Computed values

orthorhombic YNi₅Ga₇ in Imm2, no. 44 by r2SCAN → density of states at the Fermi energy 0.35 per eV per atom
orthorhombic Ni₂Pd₆B in Pmmm, no. 47, double counting: fixed, bands: pbesol, kelvin: 600 by PBEsol+DMFT at 600 K with a fixed double counting, paramagnetic → DMFT-calculated electronic gap of the paramagnet 0.0 eV, largest long-time local moment (z component, paramagnetic DMFT) 0.72 μB, largest equal-time local moment ⟨m_z²⟩^(1/2) from dynamical mean-field theory (DMFT) 1.08 μB